{"compound": "TiIrO₄", "system": "thin (110)-oriented layer, about 9 Å thick ({100} on the underlying tetragonal axes), with Se for the outermost O", "method": "GGA-PBEsol", "E_vac − EF [eV]": 5.4}
{"compound": "(0001) LaAuGe surface", "space_group": "P6₃mc", "system": "Au termination above Ge", "method": "r2SCAN meta-GGA", "E_vac − EF [eV]": 5.2}
{"compound": "(0001) Hf₇B₁₀N₂ surface", "space_group": "P6̄m2", "method": "GGA-PBEsol", "E_vac − EF [eV]": 4.0}
{"compound": "(001) Ca₂CuNiN₂ surface", "space_group": "P4₂/mnm", "method": "r2SCAN meta-GGA", "E_vac − EF [eV]": 2.2}
{"compound": "Sr2Si5N8", "space_group": "Pmn21", "system": "(001) surface, ending in Si over Sr", "method": "r2SCAN meta-GGA", "E_vac − EF [eV]": 3.8}
{"compound": "MgPd2PtO6", "space_group": "Cmmm", "system": "(021) surface, ending in 2 O over O", "method": "r2SCAN meta-GGA", "E_vac − EF [eV]": 5.9}
{"compound": "(112̄0) TaFeB₄ surface", "space_group": "P6/mmm", "system": "4.6 Å film", "method": "GGA-PBEsol", "E_vac − EF [eV]": 5.0}
{"compound": "(001) HfSiSe surface", "space_group": "P4/nmm", "method": "r2SCAN meta-GGA", "E_vac − EF [eV]": 4.8}
{"compound": "(111) SrIn surface", "space_group": "Fdd2", "system": "half a plane of In termination above Sr", "method": "r2SCAN meta-GGA", "E_vac − EF [eV]": 3.1}
{"compound": "(010) WSi surface", "space_group": "Pnma", "method": "r2SCAN meta-GGA", "E_vac − EF [eV]": 4.7}
{"compound": "(010) In₅Bi₂Te surface", "space_group": "Cm", "system": "In₃Te termination above In₂Bi₂", "method": "r2SCAN+rVV10", "E_vac − EF [eV]": 4.0}
{"compound": "(101̄0) CoMoAs₂ surface", "space_group": "P6₃/mmc", "system": "11.8 Å film", "method": "r2SCAN+rVV10", "E_vac − EF [eV]": 4.9}